When LiPaZrS4 (Imma) is calculated with HSE, the calculated electronic band gap is 0.00 eV. We ran HSE on cubic Co1 H6 K2 Rb1 (Fm-3m) and found that its calculated electronic band gap is 4.58 eV. When Mg3Au4Ga7 (C2/m) is calculated with r²SCAN, the calculated electronic band gap is 0.00 eV. When a chemically disordered alloy of ZnGe$_{0.75}$Sn$_{0.25}$P$_{2}$ (I$\bar{4}$2d, #122) is calculated with HSE, the calculated electronic band gap is 1.88 eV.